crystal	symmetry	method	remark	result
melt-quenched amorphous Ta0.5N0.3Si0.2	-	r²SCAN	a learned potential made the glass; this method failed its lab check	total thermal conductivity (600 K) 6.15 W/(m K)
MnNiPtAl	I-4m2	r²SCAN	-	site moments (Mn) 3.80 μB; site moments (Ni) 0.63 μB; site moments (Pt) 0.25 μB; site moments (Al) -0.04 μB